[SevenNet-l3i5 (machine-learned potential)] CaCuGa2Ni in #119: lowest optical phonon at the zone centre (negative if imaginary) = 66.86 cm⁻¹
[MACE-MPA-0 (machine-learned potential)] BaCoO2H in P4/mmm: lowest optical phonon at the zone centre (negative if imaginary) = -287.0 cm⁻¹
[DFT (r2SCAN)] AlCaGa2Zn in #119, -1.5% equibiaxial strain in (001): lowest optical phonon at the zone centre (negative if imaginary) = 97.01 cm⁻¹
[HISS] 4H-silver in #194, uniaxial strain ∥ [11-20]: +2.4%: lowest optical phonon at the zone centre (negative if imaginary) = 42.28 cm⁻¹
[PET-OMAD-S+D3(BJ) (machine-learned potential)] chalcopyrite AGSe, uniaxial strain ∥ [110]: +2.4%: lowest optical phonon at the zone centre (negative if imaginary) = 14.35 cm⁻¹
[SevenNet-l3i5 (machine-learned potential)] V5W3 in #123: lowest optical phonon at the zone centre (negative if imaginary) = 48.65 cm⁻¹
[DFT-LDA] Cl4Ti2Zn in #12, at 2 gigapascals: lowest optical phonon at the zone centre (negative if imaginary) = 20.51 cm⁻¹
[HSE06+D3(BJ)] NiSe2 in P-3m1, +1.2% biaxial strain in the (0001) plane: lowest optical phonon at the zone centre (negative if imaginary) = 132.0 cm⁻¹
[DFT (PBEsol)] Ba2CuIr in #160: lowest optical phonon at the zone centre (negative if imaginary) = 58.41 cm⁻¹
[PET-MAD-S 1.6 (machine-learned potential)] AlMgZn in #107: lowest optical phonon at the zone centre (negative if imaginary) = 132.0 cm⁻¹
[PET-MAD-S 1.6 (machine-learned potential)] Sr6Pt2Au in P-31m: lowest optical phonon at the zone centre (negative if imaginary) = 46.92 cm⁻¹
[DFT (PBEsol)] F3Na3O3Te in #146, at 3 gigapascals: lowest optical phonon at the zone centre (negative if imaginary) = 131.6 cm⁻¹
[MACE-MPA-0 (machine-learned potential)] IrMoNi3Rh3 in #115: lowest optical phonon at the zone centre (negative if imaginary) = 99.01 cm⁻¹
[PET-OMat-S (machine-learned potential)] ClHIK in #6: lowest optical phonon at the zone centre (negative if imaginary) = 48.11 cm⁻¹
[PET-MAD-S 1.6+D3(BJ) (machine-learned potential)] AlAs4GaIn4P2 in #8, -0.75% equibiaxial strain in (001): lowest optical phonon at the zone centre (negative if imaginary) = 43.32 cm⁻¹
[rVV10] RuOI2 in Immm: lowest optical phonon at the zone centre (negative if imaginary) = 61.90 cm⁻¹
[hybrid DFT (HSE06)] GeTe4Zn2 in #121, uniaxial strain ∥ [100]: +1.5%: lowest optical phonon at the zone centre (negative if imaginary) = 54.86 cm⁻¹
[hybrid DFT (HSE06)] CuLa2Ni in #38, in the La2PdCu lattice: lowest optical phonon at the zone centre (negative if imaginary) = 48.97 cm⁻¹
[hybrid DFT (HSE06)] Mo6Ta in #166: lowest optical phonon at the zone centre (negative if imaginary) = 164.3 cm⁻¹
[Tersoff (force field)] ordered Si0.5Ge0.5 in #156, at 3 gigapascals: lowest optical phonon at the zone centre (negative if imaginary) = 71.84 cm⁻¹
[DFT (PBEsol)] BaRh2GeAs in I4mm: lowest optical phonon at the zone centre (negative if imaginary) = 84.48 cm⁻¹
[PET-OMat-S (machine-learned potential)] ordered In0.375Ga0.625Sb in #156: lowest optical phonon at the zone centre (negative if imaginary) = 19.04 cm⁻¹, mean lattice thermal conductivity at 300 K = 6.893 W/(m K), lattice thermal conductivity across the c axis at 300 K = 7.628 W/(m K), lattice thermal conductivity along the c axis at 300 K = 5.423 W/(m K), mean lattice thermal conductivity at 300 K with a single isotope of each element = 6.947 W/(m K)
[DFT (PBEsol)] tetragonal perovskite BTO, ε = +2.4% along [110], all other strain components zero: lowest optical phonon at the zone centre (negative if imaginary) = -191.7 cm⁻¹, mean electronic relative permittivity = 6.282, long-wavelength refractive index (mean over directions) = 2.506 [measured: unstrained BaTiO3 (P4mm): electronic permittivity = 5.76 (square of refractive index); unstrained BaTiO3 (tetragonal, P4mm): refractive index = 2.3 (mean index)]
[hybrid DFT (HSE06)] Cu2GeO4 in #70, -1% equibiaxial strain in (110): lowest optical phonon at the zone centre (negative if imaginary) = 115.2 cm⁻¹
[DFT (r2SCAN)] Al6Ir4NbTa in #139: lowest optical phonon at the zone centre (negative if imaginary) = 93.17 cm⁻¹
[SevenNet-0 (machine-learned potential)] In3NiPd2 in #164, in the Pd2PtIn3 lattice: lowest optical phonon at the zone centre (negative if imaginary) = 17.22 cm⁻¹
[SG4] At2Cs2K2O in #139, in the Cs2Rb2OAt2 lattice: lowest optical phonon at the zone centre (negative if imaginary) = 27.03 cm⁻¹
[DFT-LDA] KLiO in #216: lowest optical phonon at the zone centre (negative if imaginary) = 168.4 cm⁻¹
[DFT (PBEsol)] Ni3Sn in #139, -3% equibiaxial strain in (110): lowest optical phonon at the zone centre (negative if imaginary) = 169.1 cm⁻¹
[DFT (r2SCAN)] TiGaSi in Cmcm, +1.6% uniaxial strain along [010], other dimensions held: lowest optical phonon at the zone centre (negative if imaginary) = 103.2 cm⁻¹
[PET-MAD-S 1.6+D3(BJ) (machine-learned potential)] F6PdSr in #148: lowest optical phonon at the zone centre (negative if imaginary) = 96.50 cm⁻¹
[PET-OMat-S (machine-learned potential)] Bi2IrLiO6 in #146, -2.4% equibiaxial strain in (11-20): lowest optical phonon at the zone centre (negative if imaginary) = 91.50 cm⁻¹